DFT results

Within r²SCAN, CoCuSn4 (No. 166) is found to have a cell volume V (hexagonal axes, 18 atoms) of 370.2 Å³.

Al5As6In (No. 146) was studied in LDA, where its cell volume V (hexagonal axes) equals 827.1 Å³, its number of atoms in the cell equals 36 and its volume per atom equals 22.97 Å³.

Bi2O10Se3 (No. 15) was studied in HSE06, where its cell volume V (Z = 4) equals 936.6 Å³ and its volume per atom equals 15.61 Å³.

Within HSE06+D3(BJ), Hf3S5Se (No. 8) is found to have a cell volume V of 390.4 Å³ and a number of atoms in the cell of 18.